compound & functional & remark & hole barrier [eV] \\
\hline
crystalline Hf3ZrC4/a-Al2O3 interface, interfacial oxygen 2 nm⁻² & r2SCAN with HSE06 band edges & a learned potential made the glass; doubtful & 3.078 \\
Nb3Si/a-HfSiO4 interface & r2SCAN with HSE06 band edges & a learned potential made the glass; doubtful & 4.49 \\